{"formula": "PbAc3Ga5O14", "sg": "P321", "xc": "r2SCAN meta-GGA", "rms displacement at 298 K (Pb, c) [Å]": 0.065, "rms displacement at 298 K (Pb, perpendicular to c) [Å]": 0.076, "rms displacement at 298 K (Ga, c) [Å]": 0.071, "rms displacement at 298 K (Ga, perpendicular to c) [Å]": 0.081, "rms displacement at 298 K (Ac, c) [Å]": 0.079, "rms displacement at 298 K (Ac, perpendicular to c) [Å]": 0.079}
{"formula": "Y3BiO7", "sg": "P-1", "xc": "r2SCAN meta-GGA", "rms displacement at 298 K (Y, a) [Å]": 0.065, "rms displacement at 298 K (Y, b) [Å]": 0.066, "rms displacement at 298 K (Y, c) [Å]": 0.073, "rms displacement at 298 K (Bi, a) [Å]": 0.052, "rms displacement at 298 K (Bi, b) [Å]": 0.057, "rms displacement at 298 K (Bi, c) [Å]": 0.056}
{"formula": "Cu2MnHfS4", "sg": "I-42m", "xc": "r2SCAN meta-GGA", "rms displacement at 298 K (S, c) [Å]": 0.110, "rms displacement at 298 K (S, perpendicular to c) [Å]": 0.119}
{"formula": "defect pyrochlore CsFe2F6", "sg": "Pnma", "xc": "r2SCAN+U", "rms displacement at 298 K (F, a) [Å]": 0.134, "rms displacement at 298 K (F, b) [Å]": 0.130, "rms displacement at 298 K (F, c) [Å]": 0.131}
{"formula": "NiScGaO4", "sg": "Imma", "xc": "r2SCAN+U", "rms displacement at 298 K (Ni, a) [Å]": 0.063, "rms displacement at 298 K (Ni, b) [Å]": 0.068, "rms displacement at 298 K (Ni, c) [Å]": 0.064, "rms displacement at 298 K (Sc, a) [Å]": 0.068, "rms displacement at 298 K (Sc, b) [Å]": 0.057, "rms displacement at 298 K (Sc, c) [Å]": 0.068}
{"formula": "KV(SO4)2", "sg": "R-3", "xc": "r2SCAN+U", "rms displacement at 298 K (K, c) [Å]": 0.203, "rms displacement at 298 K (K, perpendicular to c) [Å]": 0.140, "rms displacement at 298 K (V, c) [Å]": 0.120, "rms displacement at 298 K (V, perpendicular to c) [Å]": 0.075, "rms displacement at 298 K (S, c) [Å]": 0.112, "rms displacement at 298 K (S, perpendicular to c) [Å]": 0.083}
{"formula": "GaSnAsO6", "sg": "P-31c", "xc": "r2SCAN meta-GGA", "rms displacement at 298 K (Ga, c) [Å]": 0.069, "rms displacement at 298 K (Ga, perpendicular to c) [Å]": 0.053, "rms displacement at 298 K (Sn, c) [Å]": 0.050, "rms displacement at 298 K (Sn, perpendicular to c) [Å]": 0.052, "rms displacement at 298 K (As, c) [Å]": 0.053, "rms displacement at 298 K (As, perpendicular to c) [Å]": 0.048}
{"formula": "Rb3Se2S", "sg": "P-62m", "xc": "r2SCAN+rVV10", "rms displacement at 298 K (Rb, c) [Å]": 0.173, "rms displacement at 298 K (Rb, perpendicular to c) [Å]": 0.156, "rms displacement at 298 K (Se, c) [Å]": 0.149, "rms displacement at 298 K (Se, perpendicular to c) [Å]": 0.165, "rms displacement at 298 K (S, c) [Å]": 0.151, "rms displacement at 298 K (S, perpendicular to c) [Å]": 0.163}
{"formula": "ScGeSbO6", "sg": "P42nm", "xc": "r2SCAN meta-GGA", "rms displacement at 298 K (Sc, c) [Å]": 0.053, "rms displacement at 298 K (Sc, perpendicular to c) [Å]": 0.066, "rms displacement at 298 K (Ge, c) [Å]": 0.048, "rms displacement at 298 K (Ge, perpendicular to c) [Å]": 0.056, "rms displacement at 298 K (Sb, c) [Å]": 0.045, "rms displacement at 298 K (Sb, perpendicular to c) [Å]": 0.052}
{"formula": "beta-lithium iodate", "xc": "r2SCAN meta-GGA", "rms displacement at 298 K (Li, c) [Å]": 0.123, "rms displacement at 298 K (Li, perpendicular to c) [Å]": 0.161, "rms displacement at 298 K (I, c) [Å]": 0.120, "rms displacement at 298 K (I, perpendicular to c) [Å]": 0.119, "rms displacement at 298 K (O, c) [Å]": 0.159, "rms displacement at 298 K (O, perpendicular to c) [Å]": 0.162}
{"formula": "GaRuSbO6", "sg": "P42nm", "xc": "r2SCAN meta-GGA", "rms displacement at 298 K (O, c) [Å]": 0.059, "rms displacement at 298 K (O, perpendicular to c) [Å]": 0.072}
{"formula": "Nd2CoMnO6", "sg": "P21/c", "xc": "r2SCAN+U", "rms displacement at 298 K (Mn, a) [Å]": 0.054, "rms displacement at 298 K (Mn, b) [Å]": 0.056, "rms displacement at 298 K (Mn, c) [Å]": 0.054, "rms displacement at 298 K (O, a) [Å]": 0.076, "rms displacement at 298 K (O, b) [Å]": 0.079, "rms displacement at 298 K (O, c) [Å]": 0.077}
{"formula": "Ca3Ni3PdO8", "sg": "R-3m", "xc": "r2SCAN+U", "rms displacement at 298 K (Ca, c) [Å]": 0.070, "rms displacement at 298 K (Ca, perpendicular to c) [Å]": 0.075, "rms displacement at 298 K (Ni, c) [Å]": 0.070, "rms displacement at 298 K (Ni, perpendicular to c) [Å]": 0.066, "rms displacement at 298 K (Pd, c) [Å]": 0.055, "rms displacement at 298 K (Pd, perpendicular to c) [Å]": 0.052}
{"formula": "Ba4In2Te2S5", "sg": "P4/mbm", "xc": "r2SCAN+rVV10", "rms displacement at 298 K (S, c) [Å]": 0.108, "rms displacement at 298 K (S, perpendicular to c) [Å]": 0.113}
{"formula": "C6H10EuN3O11P2", "sg": "C2/c", "xc": "r2SCAN+rVV10", "rms displacement at 298 K (Eu, a) [Å]": 0.091, "rms displacement at 298 K (Eu, b) [Å]": 0.112, "rms displacement at 298 K (Eu, c) [Å]": 0.082, "rms displacement at 298 K (C, a) [Å]": 0.123, "rms displacement at 298 K (C, b) [Å]": 0.149, "rms displacement at 298 K (C, c) [Å]": 0.106}
{"formula": "BaFe2(P2O7)2", "sg": "C2/c", "xc": "r2SCAN+U", "rms displacement at 298 K (Ba, a) [Å]": 0.084, "rms displacement at 298 K (Ba, b) [Å]": 0.105, "rms displacement at 298 K (Ba, c) [Å]": 0.184, "rms displacement at 298 K (Fe, a) [Å]": 0.070, "rms displacement at 298 K (Fe, b) [Å]": 0.072, "rms displacement at 298 K (Fe, c) [Å]": 0.074}
{"formula": "barium oxide (BaO)", "sg": "P6_3/mmc", "xc": "r2SCAN+rVV10", "rms displacement at 298 K (Ba, c) [Å]": 0.095, "rms displacement at 298 K (Ba, perpendicular to c) [Å]": 0.118, "rms displacement at 298 K (O, c) [Å]": 0.119, "rms displacement at 298 K (O, perpendicular to c) [Å]": 0.137}
{"formula": "Li5CrCl8", "sg": "Cmmm", "xc": "r2SCAN+U", "rms displacement at 298 K (Cl, a) [Å]": 0.125, "rms displacement at 298 K (Cl, b) [Å]": 0.122, "rms displacement at 298 K (Cl, c) [Å]": 0.122}
{"formula": "Ag2In2SiS6", "sg": "Cc", "xc": "r2SCAN meta-GGA", "rms displacement at 298 K (Si, a) [Å]": 0.096, "rms displacement at 298 K (Si, b) [Å]": 0.106, "rms displacement at 298 K (Si, c) [Å]": 0.097, "rms displacement at 298 K (S, a) [Å]": 0.119, "rms displacement at 298 K (S, b) [Å]": 0.127, "rms displacement at 298 K (S, c) [Å]": 0.122}
{"formula": "lithium orthoantimonate (Li3SbO4)", "sg": "P2/c", "xc": "r2SCAN meta-GGA", "rms displacement at 298 K (Li, a) [Å]": 0.121, "rms displacement at 298 K (Li, b) [Å]": 0.118, "rms displacement at 298 K (Li, c) [Å]": 0.122, "rms displacement at 298 K (Sb, a) [Å]": 0.065, "rms displacement at 298 K (Sb, b) [Å]": 0.060, "rms displacement at 298 K (Sb, c) [Å]": 0.055}
{"formula": "NiGaV3Se8", "sg": "R3m", "xc": "r2SCAN meta-GGA", "rms displacement at 298 K (Ni, c) [Å]": 0.100, "rms displacement at 298 K (Ni, perpendicular to c) [Å]": 0.096, "rms displacement at 298 K (Ga, c) [Å]": 0.090, "rms displacement at 298 K (Ga, perpendicular to c) [Å]": 0.085, "rms displacement at 298 K (V, c) [Å]": 0.103, "rms displacement at 298 K (V, perpendicular to c) [Å]": 0.086}
{"formula": "olivine iron germanium sulfide", "xc": "r2SCAN meta-GGA", "rms displacement at 298 K (S, a) [Å]": 0.093, "rms displacement at 298 K (S, b) [Å]": 0.095, "rms displacement at 298 K (S, c) [Å]": 0.087}
{"formula": "NaErS2", "sg": "R-3m", "xc": "r2SCAN meta-GGA", "rms displacement at 298 K (Na, c) [Å]": 0.119, "rms displacement at 298 K (Na, perpendicular to c) [Å]": 0.132, "rms displacement at 298 K (Er, c) [Å]": 0.095, "rms displacement at 298 K (Er, perpendicular to c) [Å]": 0.077, "rms displacement at 298 K (S, c) [Å]": 0.091, "rms displacement at 298 K (S, perpendicular to c) [Å]": 0.085}
{"formula": "Sb2Se", "sg": "P-3m1", "xc": "r2SCAN+rVV10", "rms displacement at 298 K (Sb, c) [Å]": 0.139, "rms displacement at 298 K (Sb, perpendicular to c) [Å]": 0.113, "rms displacement at 298 K (Se, c) [Å]": 0.118, "rms displacement at 298 K (Se, perpendicular to c) [Å]": 0.121}